Compound  Symmetry  Functional  Band center ε_5p − E_F of occupied Sn states [eV]  Sb 5s orbital occupancy per atom  Band center ε_5s − E_F of occupied Sb states [eV]  Sb 5p orbital occupancy per atom  Band center ε_5p − E_F of occupied Sb states [eV]
LaSnSb2  P4/mmm  r²SCAN+rVV10  -2.99  1.7  -9.11  3.2  -2.67